Compound	Symmetry	Functional	Remark	Result
YSi2TaO8	I-4m2	DFT (PBEsol)	-	unit cell volume (24 atoms) 264.0 Å³
IrGe	C2/m	optPBE-vdW	-	cell volume (16 atoms) 266.7 Å³; volume per atom 16.67 Å³
Ni2CuAl5	R-3m	r2SCAN meta-GGA	-	unit cell volume (hexagonal axes, 24 atoms) 344.9 Å³; volume per atom 14.37 Å³
GaNiLa3	C2/m	r2SCAN meta-GGA	-	unit cell volume (Z = 4) 524.4 Å³; volume per atom 26.22 Å³
Cr2HfSiC4	P3m1	HSE06 hybrid DFT	-	unit cell volume (8 atoms) 90.86 Å³
MoTi	Fd-3m	r2SCAN meta-GGA	-	conventional cell volume 256.5 Å³; number of formula units Z 8
Ni4LaSc	F-43m	r2SCAN+rVV10	-	unit cell volume (Z = 4) 353.4 Å³; volume per atom 14.72 Å³
CrAl2B2	Imm2	DFT (PBEsol)	-	cell volume (Z = 2) 114.2 Å³
Y4LaAs5	R-3m	DFT-LDA	-	unit-cell volume (hexagonal axes, Z = 3) 720.5 Å³; volume per atom 24.02 Å³
Zr2B	R3m	r2SCAN meta-GGA	-	volume of the unit cell (hexagonal axes, 18 atoms) 307.6 Å³; volume per atom 17.09 Å³
cubic barium plutonate	-	r2SCAN+rVV10	-	volume of the conventional unit cell 83.90 Å³; number of atoms in the cell 5
hexagonal diamond Sn	P63/mmc	DFT-LDA	-	conventional cell volume (4 atoms) 131.7 Å³
PbMgP2	I-42d	PET-OMAD-S+D3(BJ) (machine-learned potential)	-	unit cell volume (16 atoms) 405.8 Å³; volume per atom 25.36 Å³
LaSnTe3	P4/nmm	r2SCAN+rVV10	-	cell volume (10 atoms) 319.8 Å³
AgCa2As	Fm-3m	BEEF-vdW	-	conventional cell volume (Z = 4) 402.5 Å³
3R-silver indium oxide	-	r2SCAN meta-GGA	-	cell volume (hexagonal axes, Z = 3) 177.0 Å³; volume per atom 14.75 Å³
HfFeF6	P-1	r2SCAN+U	-	volume of the conventional unit cell 121.8 Å³; number of formula units Z 1
orthorhombic distrontium germanide	Pnma	r2SCAN+rVV10	-	conventional cell volume 397.3 Å³; number of formula units Z 4
ruthenium(VIII) oxide (RuO4)	C2/c	MACE-MPA-0+D3(BJ) (machine-learned potential)	-	cell volume V (Z = 4) 309.9 Å³
CoTaTi	Fddd	DFT (PBE)	-	unit cell volume (Z = 16) 729.6 Å³; volume per atom 15.20 Å³
In3AgAu3Sb2	F222	PET-OMAD-S (machine-learned potential)	-	unit cell volume (Z = 4) 843.0 Å³
PtPd3La3	Imm2	r2SCAN meta-GGA	-	conventional cell volume 342.0 Å³; number of formula units Z 2
AlSrSi	I41md	DFT (PBEsol)	-	unit cell volume (12 atoms) 283.5 Å³; volume per atom 23.62 Å³
NbSi	Cmmm	r2SCAN+rVV10	-	cell volume V (Z = 2) 63.19 Å³
BiCu3	P-3m1	r2SCAN+rVV10	-	unit cell volume (8 atoms) 134.6 Å³
Ag3RhCa4	R-3m	DFT (PBEsol)	-	volume of the unit cell (hexagonal axes) 545.7 Å³; number of atoms in the cell 24; volume per atom 22.74 Å³
GaScInN3	P3m1	DFT (PBE)	-	volume of the conventional unit cell (Z = 1) 68.72 Å³
RhGa3	P42/mnm	LAK	-	cell volume V (16 atoms) 291.7 Å³
InGa2AlO6	R3	DFT (PBE)	-	cell volume V (hexagonal axes) 315.0 Å³; number of atoms in the cell 30; volume per atom 10.50 Å³
FrSeO2F	P21/m	HSE06 hybrid DFT	-	unit cell volume 257.8 Å³; number of formula units Z 2
chromium monoselenide (CrSe)	P63/mmc	DFT (PBEsol)	not the ground state	volume of the unit cell (Z = 2) 67.58 Å³; volume per atom 16.89 Å³
U	Cmcm	BEEF-vdW	-	unit cell volume (4 atoms) 80.83 Å³; volume per atom 20.21 Å³